DFT results

[r2SCAN+D4] MgHg2Zn2Se5 [I-4m2]: conventional cell volume = 514.2 Å³, number of atoms in the cell = 20
[rev-vdW-DF2] monoclinic AlIn5Ga2Te4Se4 [Pm]: conventional cell volume (16 atoms) = 494.2 Å³, volume per atom = 30.89 Å³
[DFT-PBEsol] K2CdCl4 [C2/m]: conventional cell volume = 373.2 Å³, number of formula units Z = 2
[optB86b-vdW] rhombohedral Ba2PdGa [R3m]: conventional cell volume (hexagonal axes, 12 atoms) = 441.6 Å³
[DFT-r2SCAN] rhombohedral NaMoO2 [R-3m]: conventional cell volume (hexagonal axes, 12 atoms) = 123.3 Å³, volume per atom = 10.27 Å³
[DFT-r2SCAN] orthorhombic Mg2Zr4Ti [Cmmm]: conventional cell volume (Z = 2) = 320.6 Å³
[LAK] V2C [Pbcn]: conventional cell volume (Z = 4) = 132.5 Å³
[DFT-PBEsol] rhombohedral HfTiO4 [R-3m]: conventional cell volume (hexagonal axes) = 178.2 Å³, number of atoms in the cell = 18